With r²SCAN+U+rVV10 shifted to the HSE06 gap, we obtain for PaMnI6 (space group #12) a n(0) of 2.06, an optical permittivity ε_opt of 4.23, a n at 589 nm of 2.12, a static electronic birefringence of 0.080, a refractive-index anisotropy at 589 nm of 0.096 and a ν_d of 22.

Calculations on hexagonal MnRb2F6 with r²SCAN+U yield a calculated band gap of 4.13 eV.

Calculations on AcS (space group #225) with r²SCAN+rVV10 yield a closest Ac–S contact distance of 3.04 Å.

Calculations on rocksaline MoMgN2 (at 12 GPa) with B3PW91 yield a calculated E_g (direct) of 2.809 eV.

Calculations on Fm-3m Pt(100) on Fd-3m TiW(100) [bcc (100)] with r²SCAN+rVV10 yield a W_sep of 6.46 J m-2, a shortest interatomic distance across the interface of 2.54 Å and a contact potential difference Φ(Pt) − Φ(TiW) of 1.98 eV.

Calculations on AuBa2O2Cl (space group #166) ((11-20)-plane biaxial strain: +1%) with r2SCAN yield a static dielectric constant of 8.7.

Calculations on Sc4SbS3 (space group #194) with r2SCAN yield a mean atomic volume of 19.4 Å³/atom.

With r²SCAN+rVV10 with HSE06 band edges, we obtain for interstitial gallium in GaAgTe2 (space group #122) (optimal growth conditions for forming the defect) an E_form at the VBM (q = +1) of 1.14 eV, an E_form at the VBM (q = 0) of 2.37 eV and an E_form at the VBM (q = -1) of 3.85 eV.

Calculations on Mg2NiIr5B2 (space group P4/mbm) with r2SCAN yield a largest sphere-integrated spin magnetic moment of 0.83 μB and an energy of the lowest competing magnetic order relative to the lowest altermagnetic order of -11 meV per magnetic atom.

With r²SCAN with spin–orbit coupling, we obtain for holes in YCuOSe (space group P4/nmm) a S at carrier concentration 1e+18 cm⁻³ and T = 300 K of 554 uV/K, a S at carrier concentration 1e+19 cm⁻³ and T = 300 K of 361 uV/K, a S at carrier concentration 1e+20 cm⁻³ and T = 300 K of 194 uV/K and a S at carrier concentration 1e+21 cm⁻³ and T = 300 K of 72 uV/K.

Calculations on GaInSc4O (space group #63) with r2SCAN yield a ρλ product along the least favorable axis of 82.0 ×10⁻¹⁶ Ω m².

With r2SCAN, we obtain for Ca2N2I (space group C2/c) an effective hole mass parallel to b of 2.1 mₑ, an out-of-plane hole effective mass (⊥ ab) of 3.1 mₑ and an effective hole mass parallel to a of 12 mₑ.

Calculations on SnS(100) on a HfS3(001) substrate with r²SCAN+rVV10 yield a W_sep of 0.287 J m-2, a shortest interatomic distance across the interface of 3.45 Å and a dipole-induced potential shift at the interface of 0.0356 eV.

With PET-OMat-S (machine-learned potential), we obtain for AlS (space group #58) an isotropic shear modulus μ (Hill approximation) of 20.04 GPa, an aggregate Young's modulus Y (VRH) of 50.27 GPa, a ν_VRH of 0.254, a polycrystalline longitudinal sound velocity of 5.422 km s⁻¹, a transverse sound velocity v_t of the polycrystalline aggregate of 3.112 km s⁻¹ and a Debye temperature from elastic constants of 358.3 K.

With r²SCAN+rVV10, we obtain for C2O2N2Br2 (space group #19) an electron effective mass m_e* along the b direction of 6.5 mₑ and a conduction-band effective mass along c of 18 mₑ.

Calculations on FeGd6Cl10 (space group #2) with r²SCAN+rVV10 yield a hole mass 18° off [1−10] of 13 mₑ.

With r2SCAN, we obtain for Pt3Fe on a ZrO2 substrate (remark: a learned potential made the glass; this method failed a lab check: effective work function on HfO₂) an effective work function (EWF) of 4.927 eV.

With r²SCAN+rVV10, we obtain for C12H12CoO6 (space group #14) a site-resolved magnetic moment (Co) of 2.59 μB.

Calculations on CoIr2Y2 (space group #71) (at 15 GPa) with LDA yield a calculated band gap of 0.00 eV.

With r²SCAN+rVV10, we obtain for C28H34Cl4Cu2N4O2 (space group #1) a magnetic moment of 0.00 μB/atom.

Calculations on CH2CoO3 (space group #148) with r²SCAN+U+rVV10 yield a band-gap shift per unit pressure of -111 meV/GPa, a calculated dE_g/d ln V of 2.57 eV, a calculated rate of change of the minimum vertical gap with the natural logarithm of volume of 2.58 eV, a logarithmic volume derivative of the magnetic moment of 0.03 and a modulus of hydrostatic compression of 23.1 GPa.

With r2SCAN, we obtain for Ir3La2Si (space group #166) a reflectivity (450 nm) of 53 %, a reflectivity (550 nm) of 53 %, a reflectivity (633 nm) of 57 % and a reflectivity (650 nm) of 58 %.

With PBEsol, we obtain for a neutral copper monovacancy (site 5 of 5) in Cu5AgCo (space group #107) (35 atoms/cell) a DOS within ~0.4 eV of E_F of 0.569 states/eV per atom, a spin polarisation in the vicinity of the Fermi level of -49.72 %, a total magnetization of the cell of 8.56 μB and a highest spin magnetic moment among all atomic sites of 1.698 μB.

Calculations on In4Sr4Ba5 (space group #87) with r2SCAN yield a bare plasma frequency ω_pl of 1.46 eV, an rms Fermi velocity ⟨v_F²⟩^(1/2) of 1.95 ×10⁵ m/s, a product of resistivity and mean free path of 48.6 ×10⁻¹⁶ Ω m², a plasma frequency along the direction where it is lowest of 1.43 eV, a plasma frequency along the direction where it is highest of 1.53 eV and a product of bulk resistivity and mean free path (ρ_0λ) along the optimal axis of 43.1 ×10⁻¹⁶ Ω m².